DFT results

CaMn2O6 in C2/m by r2SCAN+U => ΔE to next VB (same spin) 0.21 eV
YPuO5 in C2/c by r²SCAN => ΔE to next VB (same spin) 0.00 eV
NaAg2AcF8 in I422 by r²SCAN => ΔE to next VB (same spin) 0.00 eV
CeYAl2O6 in Imm2 by r2SCAN+U => ΔE to next VB (same spin) 2.68 eV, separation of the valence-band edges of the two spin channels 2.70 eV